Crystal, Space group, Theory, Calculated least direct gap [eV], Calculated band gap with spin-orbit coupling [eV]
La3S6Sc, "P2_1/m, No. 11", HSE06, 1.87, 1.87